{"compound": "Ta4NbRu3", "space_group": "P4/mmm", "method": "r²SCAN", "incompressibility [GPa]": 253}
{"compound": "Ni2C6P2O9", "space_group": "P-43m", "method": "r2SCAN+rVV10", "incompressibility [GPa]": 9}
{"compound": "Ca2IrZn6", "space_group": "P-3m1", "method": "PBEsol", "incompressibility [GPa]": 78}
{"compound": "CaHfCu4Al2", "space_group": "P-6m2", "method": "MACE-MPA-0 (machine-learned potential)", "incompressibility [GPa]": 75}
{"compound": "Ruddlesden-Popper Na2LaTa2O7", "method": "r²SCAN", "incompressibility [GPa]": 117}
{"compound": "KUBr6", "space_group": "R-3", "method": "r2SCAN+rVV10", "incompressibility [GPa]": 13}
{"compound": "HfTi2C3", "space_group": "P-3m1", "method": "r²SCAN", "incompressibility [GPa]": 253}
{"compound": "Ti2Te3", "space_group": "P2_1/m", "method": "r2SCAN+rVV10", "incompressibility [GPa]": 50}
{"compound": "InGaBi2", "space_group": "C2/m", "method": "r2SCAN+rVV10", "incompressibility [GPa]": 44}
{"compound": "K2TeCl4", "space_group": "I4/mmm", "method": "PBEsol", "incompressibility [GPa]": 12}
{"compound": "La4PtN2Te2", "space_group": "C2/m", "method": "r2SCAN+rVV10", "incompressibility [GPa]": 59}
{"compound": "Ca2MgS3", "space_group": "P-3m1", "method": "PET-OMAD-S (machine-learned potential)", "incompressibility [GPa]": 64}